Q: What does r2SCAN meta-GGA give for BaGe₂Si₂ (space group P-3m1)?
A: The cell volume is 122.7 Å³, the number of formula units Z is 1 and the volume per atom is 24.54 Å³.

Q: What does r2SCAN meta-GGA give for TaGe (space group Cmcm)?
A: The unit cell volume is 133.8 Å³ and the number of formula units Z is 4.

Task: estimate the r2SCAN+rVV10 result for AgBiRuO₄ (space group Pnma).
Answer: conventional cell volume 362.6 Å³ and number of atoms in the cell 28

Q: What does r2SCAN+U give for SrCa₇Mn₈O₂₁ (space group P1)?
A: The unit cell volume is 437.7 Å³, the number of formula units Z is 1 and the volume per atom is 11.83 Å³.

Task: estimate the DFT (PBEsol) result for La2Ni3Ge (space group P-6m2).
Answer: cell volume V 116.5 Å³, number of atoms in the cell 6 and volume per atom 19.41 Å³

Task: estimate the r2SCAN meta-GGA result for SrFe2TiO6 (space group P4/mmm).
Answer: unit cell volume (Z = 1) 107.4 Å³

Q: What does DFT (PBEsol) give for TaNiPd₄Au₄ (space group Cmmm)?
A: The cell volume is 306.4 Å³ and the number of formula units Z is 2.

Q: What does DFT (PBEsol) give for delafossite CuGaO2 (space group R-3m)?
A: The unit-cell volume (hexagonal axes) is 131.3 Å³ and the number of formula units Z is 3.

Q: What does r2SCAN meta-GGA give for GeHfO₄ (space group P-6m2)?
A: The conventional cell volume (Z = 2) is 301.8 Å³.

Q: What does PET-OMat-S (machine-learned potential) give for Nb₂InC MAX phase (space group P6₃/mmc)?
A: The unit cell volume (8 atoms) is 128.9 Å³.

Q: What does r2SCAN meta-GGA give for Mg₂Ir (space group I4/mmm)?
A: The unit cell volume is 99.06 Å³, the number of formula units Z is 2 and the volume per atom is 16.51 Å³.

Task: estimate the RPBE result for half-Heusler YNiSb.
Answer: unit-cell volume 264.6 Å³ and number of formula units Z 4

Task: estimate the DFT (PBEsol) result for Ag₈SF₆ (space group R-3).
Answer: cell volume (hexagonal axes, Z = 3) 698.2 Å³

Q: What does r2SCAN meta-GGA give for Sc₄Ru₃Pd (space group I4/mmm)?
A: The unit-cell volume is 533.0 Å³ and the number of atoms in the cell is 32.

Task: estimate the r2SCAN meta-GGA result for rock-salt SrSe.
Answer: conventional cell volume (8 atoms) 247.4 Å³

Task: estimate the r2SCAN meta-GGA result for SrRhPd₄As₃ (space group Cmcm).
Answer: unit cell volume (36 atoms) 656.6 Å³